Simulation summary

Crystal; Symmetry; Case; Method; Remark; Result
orthorhombic Eu2Y2Se5; Pbam; -; DFT-r2SCAN; -; formation energy -2.25 eV/atom
amorphous 53In2O3·20.9Ga2O3·26.1SnO2; -; -; DFT-r2SCAN; a learned potential made the glass; static dielectric constant 14.101
orthorhombic MgZnAl; Pnma; -; DFT-r2SCAN; -; bulk modulus 68 GPa
orthorhombic Ca2CoNi2; Immm; -; DFT-r2SCAN; -; volume 18.3 Å³/atom
orthorhombic Li2SiS3; Cmc2_1; -; DFT-r2SCAN; -; volume 19.6 Å³/atom
triclinic C18H34CoN4O14; P-1; -; r2SCAN+rVV10; -; formation energy -0.59 eV/atom
rhombohedral Na3Tl3SnI8; R-3m; -; r2SCAN+rVV10; -; "electrons per atom (filled shells, Tl 6s) 2.0; band centre from the valence band top (filled shells, Tl 6s) -4.08 eV; electrons per atom (filled shells, Tl 6p) 0.9; electrons per atom (filled shells, Sn 5s) 2.0; band centre from the valence band top (filled shells, Sn 5s) -5.13 eV; electrons per atom (filled shells, Sn 5p) 1.6"
orthorhombic ordered CuSe0.25S0.75; Pmn2_1; -; DFT-r2SCAN; -; "field gradient Vzz (Se) -9.40 ×10²¹ V/m²; field gradient's asymmetry (Se) 0.09"
monoclinic Y6C2NO3; C2/m; pressure: 2 GPa; DFT-PBEsol; without LO-TO splitting; highest zone-center phonon 562 cm-1
Ho5S7; C2/m; -; DFT-r2SCAN; -; "shear modulus 43.5 GPa; Young's modulus 112 GPa; Poisson ratio 0.28; density 6.49 g/cm³; hydrostatic bulk modulus 85.8 GPa; universal anisotropy index 0.42"
orthorhombic CuGa3; Immm; -; DFT-r2SCAN; -; volume 16.6 Å³/atom
RuTe2; Pa-3; -; DFT-r2SCAN; -; "strongest infrared line 229 cm-1; strongest infrared line's intensity 952 km/mol; total infrared intensity 1166 km/mol; highest polar longitudinal frequency 260 cm-1"
monoclinic RbAtBr4; C2/c; -; r2SCAN+rVV10 shifted to the HSE06 gap; -; "refractive index at long wavelengths 2.22; electronic permittivity 4.91; refractive index at 589 nm 2.41; birefringence at long wavelengths 0.380; birefringence at 589 nm 0.480; Abbe number 7.6"
tetragonal LaCu3Si; I4mm; -; DFT-r2SCAN; -; bulk modulus 104 GPa
iron(110)/magnesium aluminate (110) Schottky contact; -; -; r2SCAN+rVV10 with HSE06 band edges; this method failed a lab check: a barrier's change between two metals on one substrate; "electron barrier 3.02 eV; hole barrier 4.25 eV"
orthorhombic Sr2Ga3Ge; Fmmm; -; DFT-r2SCAN; -; "reflectance (450 nm) 41 %; reflectance (550 nm) 50 %; reflectance (633 nm) 45 %; reflectance (650 nm) 44 %"